First-principles data

Within r2SCAN+rVV10, neptunium-237 Mössbauer spectra of PbHgNpBr6 in P-31c is found to have a Np IS vs. NpAl2 of 1 mm/s.
Within r2SCAN, neptunium-237 Mössbauer spectra of Cs2Sr2NpO6 in C2/m is found to have a Np IS vs. NpAl2 of -60 mm/s.
The 237Np Mössbauer spectrum of CsInNpCl6 in P312 was studied in r2SCAN, where its Np IS vs. NpAl2 equals -4 mm/s.
Within r2SCAN+rVV10, neptunium-237 Mössbauer spectra of Cs2Sc2NpTe6 in C2/m is found to have a Np IS vs. NpAl2 of 4 mm/s.